First-principles data

BEEF-vdW run on orthorhombic Cu3NiTi2 [Cmmm, #65] finished: unit cell volume = 162.5 Å³, number of formula units Z = 2, volume per atom = 13.54 Å³
r²SCAN+U+rVV10 run on Fr2MnFeCl6 [P-3m1] finished: cell volume V (10 atoms) = 281.6 Å³
r2SCAN run on orthorhombic Mn4Si3 [Cmcm, #63] finished: volume of the unit cell (Z = 4) = 321.7 Å³
TM run on orthorhombic ordered In0.6Al0.4P0.6Sb0.4 [Imm2, #44] finished: cell volume V (20 atoms) = 529.6 Å³